When In4P2NSb (No. 25) is calculated with PBE, the unit cell volume is 205.0 Å³ and the number of atoms in the cell is 8.